Simulation summary

Task: estimate the CHGNet 0.3.0 (machine-learned potential) result for Zr3MnO (Pm-3m).
Answer: unit cell volume 91.58 Å³ and number of formula units Z 1